First-principles data

1. Fm-3m Au(111) on Pm-3m K3OI(100): r²SCAN+rVV10 smallest cross-interface atomic separation 2.22 Å, interfacial dipole shift 3.26 eV
2. BiLaS (space group P4/nmm): r²SCAN+rVV10 real part of the dielectric function at 633 nm 3.2, ε2 at 633 nm 5.3
3. δ-Ni2Si(001) on a Ruddlesden-Popper Ba2ZrS4(001) substrate: r²SCAN+rVV10 with HSE06 band edges (remark: this method failed a lab check: a barrier's change between two metals on one substrate) Ec − EF at the interface -0.54 eV, EF − Ev at the interface 1.90 eV
4. Pt2Ca2Sr (space group P4/mbm): DFT-r2SCAN calculated band gap Eg 0.00 eV
5. TaBiF8 (space group P2_1/m): r²SCAN+rVV10 intralayer electron effective mass 10 m_e, me* (DOS) 10 m_e, CB effective density of states at 300 K 8e+20 cm⁻³, spacing of the two lowest CBs 0.00 eV, hole effective mass 6.7 m_e, effective hole mass in the layer plane 6.0 m_e
6. Au5BaGe2 (space group Immm): DFT-r2SCAN intensity reflection coefficient at 450 nm 53 %, intensity reflection coefficient at 550 nm 55 %, intensity reflection coefficient at 633 nm 54 %, intensity reflection coefficient at 650 nm 54 %
7. rorisite (CaClF) (space group P4/nmm): DFT-HSE06 calculated Eg^dir 7.29 eV, calculated Eg^SOC 7.27 eV
8. FeLa4Sb2Se10 (space group Pbcm): HSE06+D3 (remark: D3 may have made this false; in its own antiferromagnetic order) net spin moment 0.00 μB per atom